Simulation summary

Na3As (0001)/CaZn2As2 (0001) heterostructure, fit 2
functional: r²SCAN+rVV10 with HSE06 band edges
valence band lineup (Na3As measured from CaZn2As2): -0.310 eV
conduction band lineup (Na3As measured from CaZn2As2): -0.807 eV

BeTe (100)/CuBr (100) heterostructure, fit 2
functional: HSE06
remark: not checked against measurements
valence band lineup (BeTe measured from CuBr): 0.16 eV
conduction band lineup (BeTe measured from CuBr): 0.36 eV

SiO2 (001) (P4_32_12)/La2Sn2O7 (100) heterostructure
functional: r²SCAN+rVV10 with HSE06 band edges
valence band lineup (SiO2 measured from La2Sn2O7): -1.91 eV
conduction band lineup (SiO2 measured from La2Sn2O7): 1.24 eV

Fm-3m CaF2(111) on C2/c BiVO4(110)
functional: r²SCAN+rVV10 with HSE06 band edges
valence band lineup (CaF2 measured from BiVO4): -2.84 eV
conduction band lineup (CaF2 measured from BiVO4): 3.51 eV

MgAl2O4 (100)/CoAsS (010) heterostructure
functional: r²SCAN+rVV10 with HSE06 band edges
valence band lineup (MgAl2O4 measured from CoAsS): -3.05 eV
conduction band lineup (MgAl2O4 measured from CoAsS): 2.44 eV

R-3 CaSnO3(01-12) on R-3 Ba2BiSbO6(0001)
functional: r²SCAN+rVV10 with HSE06 band edges
valence band lineup (CaSnO3 measured from Ba2BiSbO6): -1.85 eV

F-43m GaSb(100) on F-43m CdSe(100), fit 3
functional: r²SCAN+rVV10
valence band lineup (GaSb measured from CdSe): 1.09 eV

P-4m2 Ga2AsP(100) [zincblende (110)] on Ia-3 La2O3(110)
functional: r²SCAN+rVV10 with HSE06 band edges
valence band lineup (Ga2AsP measured from La2O3): 2.66 eV
conduction band lineup (Ga2AsP measured from La2O3): -0.49 eV

Nd2O2Se (01-11)/LaOF (100) heterostructure, fit 3
functional: r²SCAN+rVV10 with HSE06 band edges
remark: 4f levels left out
valence band lineup (Nd2O2Se measured from LaOF): 2.24 eV
conduction band lineup (Nd2O2Se measured from LaOF): -1.17 eV

InP (110)/CuGaS2 (110) heterostructure
functional: r²SCAN+rVV10 with HSE06 band edges
valence band lineup (InP measured from CuGaS2): 0.141 eV
conduction band lineup (InP measured from CuGaS2): -0.660 eV

Bi2S3 (100)/BeSe (100) heterostructure
functional: r²SCAN+rVV10 with HSE06 band edges
valence band lineup (Bi2S3 measured from BeSe): -1.09 eV

Fm-3m BaSe(100) on I4/mmm BaO2(001)
functional: r²SCAN+rVV10 with HSE06 band edges
valence band lineup (BaSe measured from BaO2): 0.983 eV
conduction band lineup (BaSe measured from BaO2): -0.207 eV

Pnma La2TiO5(001) on Fd-3m Ge(110)
functional: r²SCAN+rVV10 with HSE06 band edges
valence band lineup (La2TiO5 measured from Ge): -3.39 eV
conduction band lineup (La2TiO5 measured from Ge): 1.03 eV

cubic HfO2 (110)/ScNiSb (110) heterostructure
functional: r²SCAN+rVV10 with HSE06 band edges
valence band lineup (HfO2 measured from ScNiSb): -3.99 eV
conduction band lineup (HfO2 measured from ScNiSb): 1.08 eV

Rb2O (111)/RbHoO2 (10-11) heterostructure, fit 2
functional: r²SCAN+rVV10 with HSE06 band edges
remark: 4f levels left out
valence band lineup (Rb2O measured from RbHoO2): 2.43 eV
conduction band lineup (Rb2O measured from RbHoO2): 0.112 eV

F-43m GaN(110) on R-3m Ba3As2O8(01-12)
functional: r²SCAN+rVV10 with HSE06 band edges
valence band lineup (GaN measured from Ba3As2O8): 2.34 eV
conduction band lineup (GaN measured from Ba3As2O8): -0.92 eV

MgBr2 (0001)/TiO2 (110) (P4_2/mnm) heterostructure
functional: r²SCAN+rVV10 with HSE06 band edges
valence band lineup (MgBr2 measured from TiO2): 0.162 eV
conduction band lineup (MgBr2 measured from TiO2): 2.25 eV

KCl (110)/Ag2SiO3 (011) heterostructure
functional: r²SCAN+rVV10 with HSE06 band edges
valence band lineup (KCl measured from Ag2SiO3): -1.83 eV
conduction band lineup (KCl measured from Ag2SiO3): 2.75 eV

tetragonal GeO2 (100)/BaHBr (001) heterostructure
functional: r²SCAN+rVV10 with HSE06 band edges
valence band lineup (GeO2 measured from BaHBr): -2.26 eV
conduction band lineup (GeO2 measured from BaHBr): -2.59 eV

TiO2 (100) (P4_2/mnm)/CrN (100) heterostructure
functional: r²SCAN+rVV10 with HSE06 band edges
valence band lineup (TiO2 measured from CrN): -1.97 eV
conduction band lineup (TiO2 measured from CrN): -0.21 eV

P-3m1 Rb2PtC2(10-10) on Fm-3m LiCl(100)
functional: r²SCAN+rVV10 with HSE06 band edges
valence band lineup (Rb2PtC2 measured from LiCl): 5.24 eV
conduction band lineup (Rb2PtC2 measured from LiCl): -1.16 eV

SiGe (110)/ZnSnP2 (110) heterostructure
functional: r²SCAN+rVV10 with dielectric-dependent hybrid r²SCAN band edges
remark: not checked against measurements
valence band lineup (SiGe measured from ZnSnP2): 0.58 eV

hexagonal CdS (11-20)/Ag2GeS3 (100) heterostructure
functional: r²SCAN+rVV10 with HSE06 band edges
valence band lineup (CdS measured from Ag2GeS3): -0.07 eV
conduction band lineup (CdS measured from Ag2GeS3): 0.51 eV

InGaP2 (001) [zincblende (100)]/MgS (100) heterostructure
functional: r²SCAN+rVV10 with HSE06 band edges
valence band lineup (InGaP2 measured from MgS): 1.73 eV
conduction band lineup (InGaP2 measured from MgS): -0.319 eV